First-principles data

AMSET without the carriers' screening of phonons (r2SCAN's bands fitted to HSE06's, with spin-orbit coupling) run on rhombohedral YBi3Te6 [R3m] finished: electron mobility at 600 K (AMSET) = 59 cm² V⁻¹ s⁻¹, maximum n-type power factor at 600 K (AMSET) = 11.3 μW/(cm K²), Seebeck coefficient calculated with AMSET at 600 K and an electron concentration of 10¹⁹ cm⁻³ = -138 μV K⁻¹, maximum n-type thermoelectric figure of merit at 600 K for an assumed κL = 0.39, electron drift mobility along the second-best axis at T = 600 K from AMSET = 76 cm² V⁻¹ s⁻¹, electron POP scattering rate at 600 K (undoped crystal) = 98.7 per ps